First-principles data

Crystal & Symmetry & Case & Method & Theoretical energy gap [eV] \\
\hline
Mg$_{3}$AlGaO$_{6}$ & R3m, #160 & - & HSE06 & 4.82 \\
Ga$_{3}$Al$_{5}$N$_{7}$P & P3m1, #156 & +2.25% shear strain between [1-100] and [0001] & r2SCAN & 0.00 \\
SbCNS$_{3}$F$_{6}$ & P$\bar{1}$, #2 & - & HSE06 & 1.12 \\
Sc$_{3}$SiTe$_{2}$ & C2/m, #12 & - & mBEEF & 0.00 \\